Calculated properties

| compound | symmetry | method | result |
|---|---|---|---|
| MgAuInTe3 | P1 | MACE-MPA-0+D3(BJ) (machine-learned potential) | cell volume V 197.6 Å³; number of atoms in the cell 6; volume per atom 32.93 Å³ |
| RuSn | P213 | PBEsol | volume of the conventional unit cell 134.9 Å³; number of formula units Z 4 |
| LaTi5Al4 | P4/mmm, tetragonal | r2SCAN | volume of the unit cell (Z = 1) 179.0 Å³ |
| ordered Ba2SiSe0.5S3.5 | P1, triclinic | GAM | unit-cell volume (14 atoms) 408.2 Å³; volume per atom 29.16 Å³ |
| PtHg5 | P-62m, hexagonal | BEEF-vdW | conventional cell volume 140.0 Å³; number of atoms in the cell 6; volume per atom 23.34 Å³ |
| MgCdS2 | I-42d | HSEsol | unit-cell volume 374.6 Å³; number of formula units Z 4 |
| TcClF3 | Cmm2, orthorhombic | r2SCAN+rVV10 | unit cell volume (Z = 4) 315.4 Å³; volume per atom 15.77 Å³ |
| Ti3VO8 | P6_3mc, hexagonal | CHGNet 0.3.0 (machine-learned potential) | conventional cell volume 276.4 Å³; number of formula units Z 2; volume per atom 11.52 Å³ |
| WAlS4 | C2/m, monoclinic | r2SCAN | volume of the conventional unit cell 455.8 Å³; number of atoms in the cell 24; volume per atom 18.99 Å³ |
| NiSbTe4 | P2/m, monoclinic | PBE | cell volume V 168.7 Å³; number of formula units Z 1 |
| K8LaCo | P-3m1, trigonal | r2SCAN | volume of the conventional unit cell 1202 Å³; number of atoms in the cell 20 |
| ZrNbSiC | P-6m2, hexagonal | r2SCAN | cell volume (8 atoms) 119.8 Å³ |
| orthorhombic beryllium silicon nitride | - | PET-OMAD-S (machine-learned potential) | unit cell volume 133.6 Å³; number of formula units Z 4 |
| TlCuSe2 | I-42d | HSEsol | volume of the conventional unit cell (Z = 4) 396.2 Å³; volume per atom 24.76 Å³ |
| Zn2STe | I-42d | r2SCAN | unit cell volume (16 atoms) 379.2 Å³ |
| LiGe2P3 | Cc | PET-OMat-S (machine-learned potential) | cell volume (Z = 4) 498.2 Å³ |
| Cs7NbIn3As5 | P-1, triclinic | r2SCAN+rVV10 | conventional cell volume (Z = 2) 1239 Å³ |
| Bi6Cu2SiGeSe14 | P3, trigonal | MACE-MPA-0 (machine-learned potential) | volume of the conventional unit cell 662.4 Å³; number of formula units Z 1 |
| NaLiV2S4 | P-3m1 | PBEsol | unit cell volume 119.4 Å³; number of atoms in the cell 8 |
| NbVCu | P2_1/m, monoclinic | r2SCAN | volume of the unit cell 86.34 Å³; number of atoms in the cell 6 |
| Rh (rhodium metal) | - | PBE | unit cell volume (4 atoms) 56.56 Å³; volume per atom 14.14 Å³ |
| MgAc2O4 | I4/mmm | HSE06 | volume of the unit cell 203.6 Å³; number of atoms in the cell 14 |
| Ba7VW8O32 | P1, triclinic | B3LYP | unit-cell volume 821.8 Å³; number of atoms in the cell 48 |
| ordered Sr1.5Ca0.5AsH | Fmmm, orthorhombic | MACE-MPA-0 (machine-learned potential) | volume of the conventional unit cell (32 atoms) 806.4 Å³ |
| Hf2Se2TeS | Pm, monoclinic | r2SCAN+D3(BJ) | volume of the conventional unit cell 158.6 Å³; number of formula units Z 1 |
| CaCu2GeS4 | I-42m, tetragonal | r2SCAN+rVV10 | unit-cell volume (Z = 2) 320.8 Å³; volume per atom 20.05 Å³ |
| NaLiMgSe2 | P3m1, trigonal | vdW-DF2 | unit cell volume (5 atoms) 120.0 Å³ |
| KTbTe4 | P4/nbm, tetragonal | HSE06 | unit cell volume (Z = 2) 412.2 Å³; volume per atom 34.35 Å³ |
| cubic PZO | - | r2SCAN | unit-cell volume 71.63 Å³; number of atoms in the cell 5; volume per atom 14.33 Å³ |
| K2NaAgO2 | P-4m2, tetragonal | PBEsol | unit cell volume (Z = 1) 99.84 Å³ |
| ordered Ge0.625Si0.375 | Pm, monoclinic | MACE-MPA-0 (machine-learned potential) | unit-cell volume (8 atoms) 178.0 Å³ |
| Fe5In3O12 | P6_3/mmc, hexagonal | r2SCAN+U | cell volume V (Z = 2) 461.2 Å³ |